DFT results

We ran r2SCAN + SOC on p-type transport in triclinic ordered GeSe0.875S0.125 [P-1] (remark: The undoped crystal's own electrons and holes change the coefficient by 10 μV/K or more up to 10¹⁸ per cm³ at 900 K, and the second set's often at heavier doping and lower temperature too. Those values hang on the gap, and on giving electrons and holes the same relaxation time. r2SCAN usually makes a gap too narrow. HSE06 gives these bands a gap of 1.39 eV) and found that its thermoelectric power (TEP) at 900 K with doping of 1e+18 per cubic centimetre is 555 μV K⁻¹, its thermoelectric power (TEP) at 900 K with doping of 1e+19 per cubic centimetre is 492 μV K⁻¹, its thermoelectric power (TEP) at 900 K with doping of 1e+20 per cubic centimetre is 298 μV K⁻¹ and its thermoelectric power (TEP) at 900 K with doping of 1e+21 per cubic centimetre is 124 μV K⁻¹. We ran DFT (r2SCAN) on rhombohedral HfH2Po [R3m] and found that its valence-band separation E_v1 − E_v2 is 0.59 eV. When monoclinic AlAgBa2S4 [P21/c] is calculated with r2SCAN+rVV10, the electric field gradient V_zz at Ag is -8.01 ×10²¹ V/m², the silver electric field gradient (EFG) asymmetry parameter is 0.49, the electric field gradient V_zz at Al is 0.55 ×10²¹ V/m², the aluminum electric field gradient (EFG) asymmetry parameter is 0.78, the magnitude of the Al quadrupole coupling constant is 1.95 MHz and the highest Al NQR frequency is 0.534 MHz. When LaMgAl [P-62m] is calculated with DFT (r2SCAN), the first-neighbor distance r(Mg–Al) is 2.98 Å and the first-neighbor distance r(La–Al) is 3.29 Å. When Ta2AlSn3 [Fmm2] is calculated with DFT (PBEsol), the incompressibility is 92 GPa. We ran r2SCAN + SOC on holes in GeS2 [P42/nmc] and found that its highest power factor normalised by the relaxation time at 300 K is 33 ×10¹⁰ W/(m K² s), its highest power factor normalised by the relaxation time at 600 K is 64 ×10¹⁰ W/(m K² s) and its highest power factor normalised by the relaxation time at 900 K is 89 ×10¹⁰ W/(m K² s). When tetragonal BiHfMg [P4/nmm] is calculated with optB88-vdW, the electronic DOS in a window of about ±0.2 eV centered on the Fermi energy is 0.325 states/eV per atom. We ran DFT (r2SCAN) on the (100) surface of Ni7In3 [C2/m] (6.5 Å film) and found that its E_surf is 1.5 J/m². When rhombohedral TaLi7O6 [R3] is calculated with r2SCAN shifted to the HSE06 gap, the direct optical absorption onset E_onset at 1 μm⁻¹ is 6.37 eV, the calculated blueshift of the absorption onset from the bandgap is 0.24 eV, the direct optical absorption onset E_onset at 10 μm⁻¹ is 6.44 eV, the direct optical absorption coefficient α at λ = 589 nm is 0.00 per μm and the ideal PCE at 0.5 μm absorber thickness (direct transitions only) is 0.0 %. We ran DFT (PBEsol) on a (010)-oriented surface of monoclinic SnSrS2 [Cm] (11.7 Å thick film) and found that its E_surf is 0.3 J/m². We ran DFT (r2SCAN) on tetragonal InZrY2N [P4/mmm] and found that its volume-normalized absorption cross section of a small nanosphere in water (400–700 nm) is 15 μm²/μm³ and its volume-normalized absorption cross section of a small nanosphere in water (700–1350 nm) is 4.4 μm²/μm³. When cubic RuCa2H6 [Fm-3m] is calculated with DFT (r2SCAN), the energy cost of H2 loss is 2.14 eV per molecule and the mass of H2 liberated in step 1 per unit mass of starting material is 3.23 %. We ran DFT (r2SCAN) on Sr2Au3Zn6 [P-62m] and found that its imaginary part of the dielectric constant due to interband transitions at 3 eV is 6.8 and its imaginary part of the dielectric constant due to interband transitions at 5 eV is 4.2. We ran r2SCAN+rVV10 on BaPbHgO2Br2 [Cm] and found that its energy above the ground-state hull is 0.0 meV atom⁻¹, its E_coh is 3.75 eV atom⁻¹, its density is 7.13 g/cm^3 and its formation enthalpy with spin-orbit coupling is -1.610 eV atom⁻¹. We ran PET-MAD-S 1.6 (machine-learned potential) on a (110)-oriented surface of tetragonal AuPtTi [I4mm] (11.8 Å thick film) and found that its E_surf is 1.5 J/m². When hexagonal Ir3ZrCa2 [P63/mmc] is calculated with DFT (r2SCAN), the Fermi-level density of states is 0.81 per eV per atom.